Calculated properties

Task: estimate the r²SCAN result for Sc4NiCu2Al (R-3m).
Answer: real relative permittivity (n² − k²) at 633 nm 0.79 and optical dielectric constant (imaginary part, 633 nm) 12

Task: estimate the r²SCAN result for FeRhAl2 (I4/mmm).
Answer: real relative permittivity (n² − k²) at 633 nm -5.1 and optical dielectric constant (imaginary part, 633 nm) 22

Q: What does r²SCAN give for V2Ru3Ir3 (Pm)?
A: The real relative permittivity (n² − k²) at 633 nm is 15 and the optical dielectric constant (imaginary part, 633 nm) is 45.

Q: What does r²SCAN give for Pt2CuAl (P4/mmm)?
A: The real relative permittivity (n² − k²) at 633 nm is -5.3 and the optical dielectric constant (imaginary part, 633 nm) is 23.